First-principles data

r2SCAN+rVV10 with HSE06 band edges gives a H interstitial in trigonal AgGaP₂Se₆ (space group P-31c) (in the growth that favours it most) a formation energy with Fermi level at valence band top (charge +1) of 0.67 eV and a formation energy with Fermi level at valence band top (charge -1) of 2.38 eV.
r2SCAN with HSE06 band edges predicts that Tb on Ba's site in Ba2Si5N8 (space group Pmn21) (site 2a at 0 0.14 0.37, in the growth that favours it most) (remark: further charges may be stable) has a formation energy with Fermi level at valence band top (charge 0) of 2.08 eV and a formation energy with Fermi level at valence band top (charge -1) of 5.90 eV.
r2SCAN+rVV10 with HSE06 band edges predicts that Br on S's site in LaSbS2Br2 (space group P21/c) (site 4e at 0.16 0.07 0.81, in the growth that favours it most) (remark: further charges may be stable) has a formation energy with Fermi level at valence band top (charge +1) of -0.80 eV and a formation energy with Fermi level at valence band top (charge 0) of 1.25 eV.
r2SCAN+rVV10 with HSE06 band edges gives P substituting for As in orthorhombic RbGe₃As₃ (space group Pnma) (site 4c at 0.12 0.25 0.42, in the growth that favours it most) a formation energy with Fermi level at valence band top (charge 0) of 0.04 eV.
r2SCAN+rVV10 with HSE06 band edges predicts that a H interstitial in trigonal Na₁₄Mg₂Te₉ (space group P-3) (in the growth that favours it most) has a formation energy with Fermi level at valence band top (charge +1) of 0.47 eV, a formation energy with Fermi level at valence band top (charge 0) of 2.40 eV and a formation energy with Fermi level at valence band top (charge -1) of 3.83 eV.
r2SCAN with HSE06 band edges predicts that a Be-on-Zn antisite defect in tetragonal BeZnSi₂P₄ (space group I-4) (in the growth that favours it most) has a formation energy with Fermi level at valence band top (charge 0) of 0.00 eV.
r2SCAN with HSE06 band edges gives a H interstitial in corundum-type indium oxide (space group R-3c) (in the growth that favours it most) a formation energy with Fermi level at valence band top (charge +1) of -1.82 eV and a formation energy with Fermi level at valence band top (charge 0) of 0.90 eV.
r2SCAN with HSE06 band edges predicts that a Zn vacancy defect in trigonal ordered Mg₀.₂Zn₀.₈O (space group P3m1) (site 1a at 0 0 0.4, in the growth that favours it most) has a formation energy with Fermi level at valence band top (charge -2) of 6.38 eV.
r2SCAN with HSE06 band edges predicts that Li on Cd's site in MgCdSi2P4 (space group I-4) (in the growth that favours it most) (remark: further charges may be stable) has a formation energy with Fermi level at valence band top (charge 0) of 1.20 eV and a formation energy with Fermi level at valence band top (charge -1) of 1.50 eV.
r2SCAN with HSE06 band edges gives C substituting for P in monoclinic Ag₃P₁₁ (space group Cm) (site 4b at 0.33 0.28 0.27, in the growth that favours it most) a formation energy with Fermi level at valence band top (charge 0) of 2.10 eV and a formation energy with Fermi level at valence band top (charge -1) of 2.15 eV.
r2SCAN with HSE06 band edges gives the O self-interstitial in monoclinic Zr₅Ti₇O₂₄ (space group Pc) (in the growth that favours it most) a formation energy with Fermi level at valence band top (charge -2) of 7.09 eV.
r2SCAN with HSE06 band edges predicts that S on N's site in AlN (space group P42/mnm) (in the growth that favours it most) (remark: further charges may be stable) has a formation energy with Fermi level at valence band top (charge +1) of -1.45 eV and a formation energy with Fermi level at valence band top (charge -1) of 8.96 eV.
r2SCAN with HSE06 band edges predicts that a Si vacancy defect in tetragonal NaLi₃SiO₄ (space group I4₁/a) (in the growth that favours it most) (remark: further charges may be stable) has a formation energy with Fermi level at valence band top (charge -3) of 14.14 eV and a formation energy with Fermi level at valence band top (charge -4) of 18.68 eV.
r2SCAN+rVV10 with HSE06 band edges predicts that Mg substituting for Sb in orthorhombic antimony trisulfide (site 4c at 0.03 0.25 0.17, in the growth that favours it most) has a formation energy with Fermi level at valence band top (charge +1) of 0.42 eV and a formation energy with Fermi level at valence band top (charge -1) of 1.40 eV.
r2SCAN with HSE06 band edges gives Tb substituting for Nd in monoclinic NdCuS₂ (space group P2₁/c) (in the growth that favours it most) a formation energy with Fermi level at valence band top (charge +2) of 1.01 eV and a formation energy with Fermi level at valence band top (charge 0) of 0.06 eV.
r2SCAN with HSE06 band edges predicts that S at a substitutional site in silicon-I (in the growth that favours it most) (remark: further charges may be stable) has a formation energy with Fermi level at valence band top (charge +2) of 1.38 eV, a formation energy with Fermi level at valence band top (charge +1) of 1.76 eV and a formation energy with Fermi level at valence band top (charge 0) of 2.61 eV.